Simulation summary

formula  symmetry  system  theory  empty surface state depth below E_C [eV]  mean in-plane tensile surface stress [N/m]
Bi3TaO7  C2221  (110) surface, ending in half a plane of O over Bi, Bi, half a plane of O and O  DFT-r2SCAN  0.13  0.1
monoclinic In2MgF4  C2/c, no. 15  (100)-oriented surface, top layer In, then F  DFT-r2SCAN  0.21  0.1